orthorhombic Cs2MnSiO4 [Cmc21, orthorhombic]
functional: r2SCAN+U
distance between the nearest silicon and oxygen atoms: 1.63 angstrom
distance between the nearest manganese and oxygen atoms: 2.00 angstrom
distance between the nearest cesium and oxygen atoms: 2.97 angstrom